{"compound": "ordered ZrSe0.5S1.5", "space_group": "C2/m", "system": "F_S defect, 4i site, fractional coordinates 0.37, 0, 0.05, growth regime where this defect forms most readily", "method": "r2SCAN+rVV10 with HSE06 band edges", "midgap formation energy [eV]": 0.23}
{"compound": "Zr3O3N2", "space_group": "Cm", "system": "Cl_O defect, 2a site at x = 0.9, y = 0, z = 0.55, growth conditions giving the lowest defect formation energy", "method": "r2SCAN with HSE06 band edges", "midgap formation energy [eV]": 0.87}